formula, space group, system, method, remark, result
Rh2ScY, "P4/mmm, tetragonal", -, r²SCAN, -, permittivity at 633 nm (ε1) -4.7; permittivity at 633 nm (ε2) 9.6
orthorhombic gadolinium barium copper oxide, -, -, r2SCAN+U, -, density 6.97 g/cm³; energy above competing phases 9 meV/atom; states at Fermi level 0.29 per eV per atom
MgS3Te, "R3c, rhombohedral", -, r2SCAN+rVV10, -, bulk modulus 53 GPa
(100)-oriented CoErGa5 surface, "P4/mmm, tetragonal", "ErCoGa2-terminated, with 3 Ga beneath", r²SCAN, -, work function 4.12 eV
Se3Sr, "P21, monoclinic", -, r2SCAN+rVV10 shifted to the HSE06 gap, -, theoretical onset above band gap 0.28 eV; onset of direct absorption at 10 per μm 2.10 eV; direct absorption at 589 nm 11 per μm; efficiency of an ideal solar cell 0.5 μm thick by direct absorption 20.5 %
Rb2S4Te, "C2/m, monoclinic", -, r2SCAN+rVV10, -, "electrons per atom (filled shells, S 3p) 4.5; band centre from the valence band top (filled shells, S 3p) -2.96 eV"
FeMn3, "Pmmm, orthorhombic", -, r²SCAN, "metallic, and in good metals electrons carry most of the heat", bulk over shear modulus 1.55; longitudinal sound speed 4.77 km/s; transverse sound speed 2.81 km/s; mean sound speed 3.12 km/s; Debye temperature 392 K; minimum lattice thermal conductivity 1.0 W/(m K)
Ca2MnWO6, R3, -, HSE, -, theoretical band gap 3.29 eV
SrCaNi10, Pmmm, -, r²SCAN, -, magnetisation 0.37 T; spin polarisation at Fermi level -70 %
HZO, "Pc, monoclinic", "Mg substituting for Hf adjacent to Si substituting for Hf (Mg_Hf–Si_Hf), long-range-ordered alloy", r²SCAN, the host may rearrange around Mg_Hf–Si_Hf(0), metastable transition level above valence band (0/-1) 1.04 eV
(101)-oriented Ag3Pt2 surface, "I4/mmm, tetragonal", d_slab = 5.5 Å, r2SCAN+SOC, doubtful: it includes the strain energy of another functional's geometry, surface energy 1.42 J/m²
Al2MoO9Sr3, "P-3m1, trigonal", -, r²SCAN, -, shear modulus 108 GPa; Young's modulus 269 GPa; Poisson ratio 0.24; density 5.44 g/cm³; hydrostatic bulk modulus 175 GPa; universal anisotropy index 0.51